Crystal  Symmetry  Functional  Result
YBa3  Pmm2  PET-OMAD-S (machine-learned potential)  conventional cell volume 186.8 Å³; number of atoms in the cell 4
Hg3CdSe4  P-43m  PBE  cell volume (8 atoms) 244.7 Å³; volume per atom 30.58 Å³
CaB2O4(II)  -  HSE06  volume of the unit cell 580.7 Å³; number of atoms in the cell 56
Ca2CdO2I2  C2/m  r2SCAN  unit cell volume 337.2 Å³; number of atoms in the cell 14; volume per atom 24.09 Å³
CdRbCl2Br  P4/mmm  HSE06  unit cell volume (Z = 1) 152.1 Å³
Rh2Pb2O7  Fd-3m  r2SCAN  conventional cell volume 1050 Å³; number of formula units Z 8
anti-PbCl2-type Rb2S  -  PET-OMat-S (machine-learned potential)  unit cell volume 438.8 Å³; number of atoms in the cell 12
cristobalite-type BAsO4  -  AM05  volume of the conventional unit cell 142.1 Å³; number of atoms in the cell 12; volume per atom 11.85 Å³
MnSrLi2Cl6  R3  r2SCAN+U  unit cell volume (hexagonal axes) 689.7 Å³; number of atoms in the cell 30; volume per atom 22.99 Å³
ZnCu2SiSe2S2  C2  r2SCAN  unit cell volume (Z = 2) 310.9 Å³
Pt3Cs2S4  Fmmm  PBEsol  volume of the unit cell 950.5 Å³; number of atoms in the cell 36; volume per atom 26.40 Å³
InPd8La3  R3m  r2SCAN  volume of the unit cell (hexagonal axes, 36 atoms) 704.9 Å³
NiCoGe2  Pmc21  PBE  unit-cell volume (8 atoms) 108.0 Å³; volume per atom 13.50 Å³
Al7Zn2  P-31m  PET-OMat-S (machine-learned potential)  conventional cell volume (9 atoms) 145.9 Å³; volume per atom 16.21 Å³
HgLiCsF6  P312  r2SCAN  volume of the unit cell 167.8 Å³; number of formula units Z 1
Rh2Mg3H12  R3m  r2SCAN  cell volume (hexagonal axes, Z = 3) 430.9 Å³
CoNiIr2  P4/mmm  PET-OMat-S (machine-learned potential)  cell volume V 50.95 Å³; number of formula units Z 1
RuTiSi  I4mm  r2SCAN  conventional cell volume 82.80 Å³; number of atoms in the cell 6
YVO3  Pm-3m  PET-OMat-S (machine-learned potential)  cell volume 58.86 Å³; number of formula units Z 1
Janus SnSSe  P3m1  optB88-vdW  unit cell volume (Z = 1) 76.47 Å³
BiCuO2  P4mm  r2SCAN  conventional cell volume (4 atoms) 58.34 Å³; volume per atom 14.59 Å³
Pt3CoFe4  I4/mmm  PET-OMat-S (machine-learned potential)  cell volume V (Z = 2) 214.1 Å³; volume per atom 13.38 Å³
Hf6Co4SiGe5  Cm  PBEsol  cell volume (32 atoms) 493.9 Å³
CdMg2Se3  Cmc21  r2SCAN  unit-cell volume 650.6 Å³; number of atoms in the cell 24; volume per atom 27.11 Å³
Mn2SCl2  P-3m1  r2SCAN+rVV10  unit cell volume 101.4 Å³; number of atoms in the cell 5
Al4NiPtCu2  Fmm2  MACE-MPA-0 (machine-learned potential)  cell volume (Z = 8) 843.1 Å³
TiW6Ta  P4/mmm  r2SCAN  unit cell volume (Z = 1) 128.2 Å³
Bi2PtSe  R-3m  PBEsol  cell volume V (hexagonal axes, Z = 3) 296.5 Å³; volume per atom 24.71 Å³
Ruddlesden-Popper Ba2SnO4  I4/mmm  r2SCAN  conventional cell volume 230.3 Å³; number of atoms in the cell 14
MnHg5Se2Te4  Cm  MACE-MPA-0 (machine-learned potential)  unit cell volume 816.9 Å³; number of formula units Z 2
AlPd2Nb  P4/mmm  rSCAN  unit cell volume 60.29 Å³; number of atoms in the cell 4
Al2Os3Th  P6/mmm  PBE  cell volume (6 atoms) 105.9 Å³